First-principles data

[r²SCAN] dihafnium sulfide (Hf2S) (space group P63/mmc): V(300 K) = 19.51 A^3/atom, density at 300 K = 11.04 g/cm3, B_static = 138 GPa, incompressibility at 0 K = 137 GPa, incompressibility at 300 K = 135 GPa, heat capacity at constant pressure (T = 300 K) = 71.1 J/(mol K) [lab value: density = 11 g/cm³ (x-ray)]
[r²SCAN] YAuSi (space group Immm): energy above the hull (EAH) = 28 meV atom⁻¹, energy of cohesion = 4.96 eV atom⁻¹, Fermi-level density of states = 0.37 per eV per atom, unenhanced Sommerfeld coefficient γ = 2.64 mJ/(mol K²), crystal density = 8.44 g/cm3, formation enthalpy with spin-orbit coupling = -0.919 eV atom⁻¹
[r²SCAN] CaPd4In (space group F-43m): energy above the hull (EAH) = 75 meV atom⁻¹, energy of cohesion = 4.05 eV atom⁻¹, Fermi-level density of states = 0.44 per eV per atom, unenhanced Sommerfeld coefficient γ = 6.24 mJ/(mol K²), crystal density = 8.91 g/cm3
[r²SCAN] Heusler LiAg2Sn: energy above the hull (EAH) = 10 meV atom⁻¹, energy of cohesion = 2.84 eV atom⁻¹, Fermi-level density of states = 0.23 per eV per atom, unenhanced Sommerfeld coefficient γ = 2.12 mJ/(mol K²), crystal density = 7.82 g/cm3, formation enthalpy with spin-orbit coupling = -0.192 eV atom⁻¹
[PBEsol+DMFT] ScTi2As (space group Cmcm), with the lattice vectors of ScZr2As: Sommerfeld parameter γ = 15.156 mJ/(mol K²)
[r²SCAN] V2Pd8Si (space group Immm): energy above the hull (EAH) = 59 meV atom⁻¹, energy of cohesion = 4.60 eV atom⁻¹, Fermi-level density of states = 0.65 per eV per atom, unenhanced Sommerfeld coefficient γ = 16.9 mJ/(mol K²), crystal density = 10.01 g/cm3
[PBEsol+DMFT] Ru3Te4 (space group R-3m): Sommerfeld parameter γ = 14.455 mJ/(mol K²)
[PBEsol+DMFT] CoSn4 (space group Ccce): Sommerfeld parameter γ = 5.510 mJ/(mol K²)
[r²SCAN+rVV10] amorphous La88Al12 oxide (remark: a learned potential made the glass): vibrational entropy at 300 K = 3.09 k_B per atom, energy of zero-point motion = 52.0 meV atom⁻¹
[r²SCAN+U] CoSc2O4 (space group Fd-3m): heat capacity at 50 K and constant volume = 11.9 J/(mol K), heat capacity at 100 K and constant volume = 44.8 J/(mol K), heat capacity at 200 K and constant volume = 104.3 J/(mol K), heat capacity at 298 K and constant volume = 134.4 J/(mol K), heat capacity at 600 K and constant volume = 163.1 J/(mol K), heat capacity at 1000 K and constant volume = 170.1 J/(mol K)
[r²SCAN] Ca3AuN (space group Pm-3m): energy above the hull (EAH) = 34 meV atom⁻¹, energy of cohesion = 3.74 eV atom⁻¹, Fermi-level density of states = 0.49 per eV per atom, unenhanced Sommerfeld coefficient γ = 5.75 mJ/(mol K²), crystal density = 4.96 g/cm3, formation enthalpy with spin-orbit coupling = -0.859 eV atom⁻¹
[r²SCAN] aluminum monoxycarbide (Al2CO) (space group Pna21): phonon contribution to the entropy (T = 50 K) = 0.8 J/(mol K), phonon contribution to the entropy (T = 100 K) = 6.4 J/(mol K), phonon contribution to the entropy (T = 200 K) = 27.2 J/(mol K), phonon contribution to the entropy (T = 298 K) = 49.6 J/(mol K), phonon contribution to the entropy (T = 600 K) = 104.4 J/(mol K), phonon contribution to the entropy (T = 1000 K) = 151.2 J/(mol K)
[r²SCAN+rVV10] YCu2Sb2O4S2 (space group I4/mmm): energy above the hull (EAH) = 31 meV atom⁻¹, energy of cohesion = 4.84 eV atom⁻¹, Fermi-level density of states = 0.23 per eV per atom, unenhanced Sommerfeld coefficient γ = 6.1 mJ/(mol K²), crystal density = 5.94 g/cm3, formation enthalpy with spin-orbit coupling = -1.580 eV atom⁻¹
[r²SCAN] La3RhSn (space group Pnma): energy above the hull (EAH) = 4 meV atom⁻¹, energy of cohesion = 4.91 eV atom⁻¹, Fermi-level density of states = 0.74 per eV per atom, unenhanced Sommerfeld coefficient γ = 8.70 mJ/(mol K²), crystal density = 6.90 g/cm3, formation enthalpy with spin-orbit coupling = -0.809 eV atom⁻¹
[r²SCAN] SrCa3Co (space group P21/m): energy above the hull (EAH) = 103 meV atom⁻¹, energy of cohesion = 2.45 eV atom⁻¹, Fermi-level density of states = 0.71 per eV per atom, unenhanced Sommerfeld coefficient γ = 8.30 mJ/(mol K²), crystal density = 2.30 g/cm3
[PBEsol+DMFT] Lu2Ni2Te (space group P-6m2): Sommerfeld parameter γ = 11.095 mJ/(mol K²)